DFT results

At the WC level, KO3Cl phase II (space group R3m) shows a unit-cell volume (hexagonal axes, Z = 3) of 237.4 Å³ and a volume per atom of 15.82 Å³. At the SCAN+rVV10 level, ZrNiBi (space group Cmcm) shows a unit cell volume (12 atoms) of 256.9 Å³. According to r2SCAN, Yb2NbAsO8 (space group I-4m2) has a unit cell volume (24 atoms) of 317.5 Å³. According to PBEsol, orthorhombic magnesium metastannate (space group Cmcm) has a cell volume (20 atoms) of 217.2 Å³. According to r2SCAN+D3(BJ), rhombohedral CdSrAsI (space group R-3m) has a unit cell volume (hexagonal axes) of 774.2 Å³ and a number of formula units Z of 6. According to r2SCAN, monoclinic Sn2ThO6 (space group C2/m) has a cell volume V of 260.6 Å³ and a number of atoms in the cell of 18. According to r2SCAN+D4, Li4BiS2Br3 (space group R-3m) has a cell volume (hexagonal axes) of 623.7 Å³, a number of atoms in the cell of 30 and a volume per atom of 20.79 Å³. At the PBEsol level, orthorhombic CoSeS (space group Pmn2_1) shows a unit cell volume of 89.96 Å³ and a number of formula units Z of 2.